First-principles data

At the r2SCAN+rVV10 level, dibismuth tetroxide [C2/c, no. 15] shows a magnetization M of 0.00 μB per atom.